DFT results

r2SCAN gives Bi2KRbP2O (#107) a theoretical band gap of 0.00 eV.
HSE06 gives GeH4 (C2/c) (at 8 GPa) a theoretical band gap of 4.91 eV.
r2SCAN predicts that AuPtPd2 (#166) has a theoretical band gap of 0.00 eV.
HSE06 predicts that Fr4CmO4 (C2/m) has a theoretical band gap of 1.82 eV.
HSE06 gives hexagonal close-packed metallic rhodium (at 8 GPa) a theoretical band gap of 0.00 eV. As measured, Rh (Fm-3m) at ambient pressure has a band gap of 0 eV (a metal, no gap).
HSE06 gives Sm2BaS4 (#62) (remark: 4f levels left out) a theoretical band gap of 2.55 eV.
HSE06 gives Zn3Ca2Sr(110) (#123) (7.8 Å film) a theoretical band gap of 0.00 eV.
HSE06 gives Tc2NiLiO8 (#164) a theoretical band gap of 0.00 eV.
LDA gives Cd2AgSc (#225) a theoretical band gap of 0.00 eV.
HSE06 predicts that Al4Pd5Y (#123) has a theoretical band gap of 0.00 eV.
r²SCAN+rVV10 predicts that Bi3InMgLa (#11) has a theoretical band gap of 0.00 eV.
HSE06 gives C22H22CoN8O6S2 (#2) a theoretical band gap of 3.58 eV.